Simulation summary

compound  method  remark  result
cubic YIr2 (110)/cubic InP (110) interface  r2SCAN+rVV10  this method failed a lab check: work of separation  work of separation 2.68 J/m²
cubic SrO (100)/monoclinic ScNbO4 (110) interface  r2SCAN+rVV10  -  work of separation 0.913 J/m²; shortest distance across 1.92 Å; interface dipole -1.31 eV
4H SiC(10-10) on P42/mnm TiO2(110)  r2SCAN+rVV10  -  work of separation 1.54 J/m²; shortest distance across 1.47 Å; interface dipole 0.17 eV
rhombohedral Ge4As2Te7 (0001)/cubic Rb2Te (111) interface  r2SCAN+rVV10  -  work of separation 0.211 J/m²; shortest distance across 3.57 Å; interface dipole 1.02 eV
cubic KCl (100)/cubic CaTe (100) interface  r2SCAN+rVV10  -  work of separation 0.548 J/m²; shortest distance across 3.01 Å; interface dipole -1.79 eV
cubic YPd3 (110)/CsCl-type YAg (110) interface  r2SCAN+rVV10  -  work of separation 3.50 J/m²; shortest distance across 2.66 Å; contact potential 1.07 eV
CrB-type TaB (010)/orthorhombic Te2SO7 (010) interface  r2SCAN+rVV10  this method failed a lab check: work of separation  work of separation 1.40 J/m²
cubic SnF3 (111)/rhombohedral Sb2Te2Se (0001) interface  r2SCAN+rVV10  -  work of separation 0.17 J/m²; shortest distance across 2.99 Å; interface dipole 0.87 eV
cubic V3Sn (111)/tetragonal Pt2Si (101) interface  r2SCAN+rVV10  -  work of separation 4.19 J/m²; shortest distance across 2.53 Å; contact potential -1.01 eV
tetragonal NbAs (101)/hexagonal Tm (0001) interface  r2SCAN+rVV10  -  work of separation 3.88 J/m²; shortest distance across 2.64 Å; contact potential 1.90 eV
rock-salt NbN (100)/cubic KZnF3 (100) interface  r2SCAN+rVV10  this method failed a lab check: work of separation  work of separation 1.25 J/m²
anti-K2NiF4-type Ca4Bi2O (001)/trigonal La2O3 (0001) interface  r2SCAN+rVV10  -  work of separation 0.923 J/m²; shortest distance across 2.22 Å; interface dipole 0.444 eV
Fm-3m NbC(100) on Pm-3m LaZn(110)  r2SCAN+rVV10  -  work of separation 2.22 J/m²; shortest distance across 2.08 Å; contact potential 0.61 eV
orthorhombic PdF4 (100)/hexagonal MoTe2 (0001) interface  r2SCAN+rVV10  -  work of separation 0.928 J/m²; shortest distance across 2.49 Å; interface dipole 5.43 eV
monoclinic Ni3Sn4 (100)/CaF2-type NiSi2 (111) interface  r2SCAN+rVV10  -  work of separation 2.20 J/m²; shortest distance across 2.27 Å; contact potential -0.149 eV
B1 ThSe (100)/monoclinic Y2Si2O7 (110) interface  r2SCAN+rVV10  this method failed a lab check: work of separation  work of separation 0.90 J/m²
rhombohedral Bi2Te2S (0001)/rhombohedral GeSb2Te4 (0001) interface  r2SCAN+rVV10  -  work of separation 0.32 J/m²; shortest distance across 3.91 Å
rhombohedral As (0001)/tetragonal Hf3Si2 (110) interface  r2SCAN+rVV10  -  work of separation 3.25 J/m²; shortest distance across 2.55 Å; contact potential 0.25 eV
tetragonal Sr4As2O (001)/cubic SiC2N4 (100) interface  r2SCAN+rVV10  -  work of separation 0.604 J/m²; shortest distance across 2.44 Å; interface dipole -2.64 eV
rhombohedral Ni3S2 (21-31)/rhombohedral Te4O9 (0001) interface  r2SCAN+rVV10  this method failed a lab check: work of separation  work of separation 0.28 J/m²
I4/mmm Sr2ZnN2(001) on P6322 BaAl2O4(0001)  r2SCAN+rVV10  -  work of separation 1.73 J/m²; shortest distance across 1.88 Å; interface dipole -2.20 eV
Cmcm Gd3NbO7(010) on P21/c TaON(100)  r2SCAN+rVV10  -  work of separation 1.77 J/m²; shortest distance across 1.88 Å; interface dipole -0.189 eV
Fm-3m YB12(100) on Fm-3m HoS(100)  r2SCAN+rVV10  -  work of separation 2.36 J/m²; shortest distance across 2.54 Å; contact potential 2.94 eV
cubic BP (110)/orthorhombic Sb2S3 (100) interface  r2SCAN+rVV10  -  work of separation 0.71 J/m²; shortest distance across 1.94 Å; interface dipole 0.07 eV
cubic ThO2 (111)/rhombohedral Al2O3 (0001) interface  r2SCAN+rVV10  -  work of separation 1.59 J/m²; shortest distance across 1.78 Å; interface dipole -0.671 eV
Fd-3m LaPt2(110) on Pnma SrTa2O6(100)  r2SCAN+rVV10  this method failed a lab check: work of separation  work of separation 1.75 J/m²
tetragonal AgInS2 (110)/tetragonal AlGaAs2 (112) [zincblende (110)] interface, fit 2  r2SCAN+rVV10  -  work of separation 1.49 J/m²; shortest distance across 2.26 Å; interface dipole 0.17 eV
cubic ZnSe (110)/matlockite-type BaHCl (001) interface  r2SCAN+rVV10  -  work of separation 0.208 J/m²; shortest distance across 2.46 Å; interface dipole 0.263 eV
3C-Ag (111)/rhombohedral NiTiO3 (0001) interface  r2SCAN+rVV10  this method failed a lab check: work of separation  work of separation 1.12 J/m²
hexagonal MoSe2 (0001)/cubic CdS (110) interface  r2SCAN+rVV10  -  work of separation 0.267 J/m²; shortest distance across 3.39 Å; interface dipole -0.227 eV
monoclinic BiVO4 (010)/orthorhombic Y3TaO7 (010) interface  r2SCAN+rVV10  -  work of separation 1.23 J/m²; shortest distance across 2.05 Å; interface dipole 0.100 eV
cubic ThN (100)/orthorhombic ScAlN2 (010) [wurtzite (10-10)] interface  r2SCAN+rVV10  this method failed a lab check: work of separation  work of separation 1.65 J/m²